DFT results

Task: estimate the MS-PBEl result for EuZnSi (space group P6_3/mmc).
Answer: conventional cell volume (Z = 2) 130.0 Å³ and volume per atom 21.66 Å³

Task: estimate the CHGNet 0.3.0 (machine-learned potential) result for ruthenium (space group Fm-3m).
Answer: cell volume 55.88 Å³ and number of atoms in the cell 4

Q: What does DFT-PBEsol give for TiPb2O6 (space group C222)?
A: The unit cell volume (18 atoms) is 426.3 Å³.

Q: What does DFT-HSE06 give for Mg2Sc2Sn2O9 (space group P-3)?
A: The conventional cell volume is 344.1 Å³, the number of formula units Z is 2 and the volume per atom is 11.47 Å³.